{"formula": "Ruddlesden-Popper dibarium stannate", "xc": "r²SCAN+rVV10", "volume of the conventional unit cell [Å³]": 228.1, "number of atoms in the cell": 14, "volume per atom [Å³]": 16.29}
{"formula": "CsCl-type CuZr", "xc": "PBEsol", "volume of the conventional unit cell (Z = 1) [Å³]": 33.48}
{"formula": "Cl4O3SSe", "sg": "P3", "xc": "r²SCAN+D4", "volume of the conventional unit cell [Å³]": 235.5, "number of atoms in the cell": 9, "volume per atom [Å³]": 26.17}
{"formula": "AlC4SiW6", "sg": "P-6m2", "xc": "PET-OMat-S (machine-learned potential)", "volume of the conventional unit cell [Å³]": 147.8, "number of atoms in the cell": 12, "volume per atom [Å³]": 12.32}
{"formula": "CdLiO", "sg": "P-3m1", "xc": "HSE06", "volume of the conventional unit cell (Z = 2) [Å³]": 76.62}
{"formula": "GeO4Si", "sg": "I-4", "xc": "r2SCAN", "volume of the conventional unit cell [Å³]": 184.0, "number of formula units Z": 2}
{"formula": "CuNb", "sg": "Pm-3m", "xc": "PET-OMat-S (machine-learned potential)", "volume of the conventional unit cell [Å³]": 30.69, "number of formula units Z": 1}
{"formula": "cinnabar mercury(II) telluride", "xc": "HSE06+D3", "volume of the conventional unit cell (6 atoms) [Å³]": 175.4}
{"formula": "MgZr2", "sg": "R-3m", "xc": "r2SCAN", "volume of the conventional unit cell (hexagonal axes) [Å³]": 211.7, "number of atoms in the cell": 9}
{"formula": "HP1-SiS2", "sg": "P21/c", "xc": "BLYP+D3", "volume of the conventional unit cell [Å³]": 282.5, "number of formula units Z": 4, "volume per atom [Å³]": 23.54}
{"formula": "CuInZr", "sg": "F-43m", "xc": "HSEsol", "volume of the conventional unit cell (Z = 4) [Å³]": 232.0}
{"formula": "As2Ga3P", "sg": "P6_3mc", "xc": "PET-MAD-S 1.6 (machine-learned potential)", "volume of the conventional unit cell (12 atoms) [Å³]": 263.3}